## rhombohedral Ba$_3$Sc$_4$O$_9$ [R$\bar{3}$]
r2SCAN results
Ba-projected ⟨ω$_{ph}$⟩: 102 cm^-1
Sc-projected ⟨ω$_{ph}$⟩: 297 cm^-1
O-projected ⟨ω$_{ph}$⟩: 366 cm^-1

## monoclinic CsGdP$_4$O$_{12}$ [P2$_1$/c]
r2SCAN results
Cs-projected ⟨ω$_{ph}$⟩: 65 cm^-1
Gd-projected ⟨ω$_{ph}$⟩: 135 cm^-1
P-projected ⟨ω$_{ph}$⟩: 638 cm^-1
O-projected ⟨ω$_{ph}$⟩: 527 cm^-1

## monoclinic C$_7$H$_7$ClCoN$_2$O$_4$ [C2/c]
r2SCAN+rVV10 results
Co-projected ⟨ω$_{ph}$⟩: 182 cm^-1
C-projected ⟨ω$_{ph}$⟩: 896 cm^-1
O-projected ⟨ω$_{ph}$⟩: 507 cm^-1
N-projected ⟨ω$_{ph}$⟩: 866 cm^-1
H-projected ⟨ω$_{ph}$⟩: 1679 cm^-1
Cl-projected ⟨ω$_{ph}$⟩: 124 cm^-1

## orthorhombic Gd$_2$WO$_6$ [P2$_1$2$_1$2$_1$]
r2SCAN results
Gd-projected ⟨ω$_{ph}$⟩: 133 cm^-1
W-projected ⟨ω$_{ph}$⟩: 192 cm^-1
O-projected ⟨ω$_{ph}$⟩: 436 cm^-1

## CuScZrSe4 [Imma]
r2SCAN results
average phonon frequency ⟨ω⟩: 151 cm^-1
Debye characteristic temperature from the first moment of the phonon spectrum: 290 K
maximum phonon gap width Δω$_{max}$: 0 cm^-1
zero-point vibrational energy: 28.1 meV/atom
specific heat at constant volume at 298 K: 0.322 J/g·K

## YVO3 [P63cm]
r2SCAN+U results
Y-projected ⟨ω$_{ph}$⟩: 198 cm^-1
V-projected ⟨ω$_{ph}$⟩: 265 cm^-1
O-projected ⟨ω$_{ph}$⟩: 412 cm^-1

## tetragonal Na3SbS4 [P-421c]
r2SCAN results
Na-projected ⟨ω$_{ph}$⟩: 124 cm^-1
Sb-projected ⟨ω$_{ph}$⟩: 163 cm^-1
S-projected ⟨ω$_{ph}$⟩: 204 cm^-1

## cubic CaAuBi
r2SCAN+rVV10 results
Ca-projected ⟨ω$_{ph}$⟩: 176 cm^-1
Au-projected ⟨ω$_{ph}$⟩: 70 cm^-1
Bi-projected ⟨ω$_{ph}$⟩: 83 cm^-1

## fluorite cadmium(II) fluoride [Fm$\bar{3}$m]
r2SCAN results
Cd-projected ⟨ω$_{ph}$⟩: 133 cm^-1
F-projected ⟨ω$_{ph}$⟩: 271 cm^-1

## tetragonal actinium oxychloride [P4/nmm]
r2SCAN results
Ac-projected ⟨ω$_{ph}$⟩: 106 cm^-1
O-projected ⟨ω$_{ph}$⟩: 365 cm^-1
Cl-projected ⟨ω$_{ph}$⟩: 146 cm^-1

## monoclinic Tm(SeO$_3$)F [P2$_1$/c]
r2SCAN results
Tm-projected ⟨ω$_{ph}$⟩: 133 cm^-1
Se-projected ⟨ω$_{ph}$⟩: 267 cm^-1
O-projected ⟨ω$_{ph}$⟩: 436 cm^-1
F-projected ⟨ω$_{ph}$⟩: 308 cm^-1

## orthorhombic yttrium orthoferrite [Pnma]
r2SCAN+U results
Y-projected ⟨ω$_{ph}$⟩: 179 cm^-1
Fe-projected ⟨ω$_{ph}$⟩: 258 cm^-1
O-projected ⟨ω$_{ph}$⟩: 413 cm^-1

## monoclinic ZnInGaSe$_2$S$_2$ [C2]
r2SCAN results
Zn-projected ⟨ω$_{ph}$⟩: 143 cm^-1
In-projected ⟨ω$_{ph}$⟩: 126 cm^-1
Ga-projected ⟨ω$_{ph}$⟩: 181 cm^-1
Se-projected ⟨ω$_{ph}$⟩: 153 cm^-1
S-projected ⟨ω$_{ph}$⟩: 254 cm^-1

## hexagonal Cs$_2$RbAs [P6$_3$/mmc]
r2SCAN+rVV10 results
average phonon frequency ⟨ω⟩: 61 cm^-1
Debye characteristic temperature from the first moment of the phonon spectrum: 117 K
maximum phonon gap width Δω$_{max}$: 0 cm^-1
zero-point vibrational energy: 11.3 meV/atom
specific heat at constant volume at 298 K: 0.232 J/g·K

## orthorhombic ruthenium monoboride [Immm]
r2SCAN results
Ru-projected ⟨ω$_{ph}$⟩: 221 cm^-1
B-projected ⟨ω$_{ph}$⟩: 556 cm^-1

## strontianite (SrCO3) [Pnma]
r2SCAN results
Sr-projected ⟨ω$_{ph}$⟩: 136 cm^-1
C-projected ⟨ω$_{ph}$⟩: 1011 cm^-1
O-projected ⟨ω$_{ph}$⟩: 492 cm^-1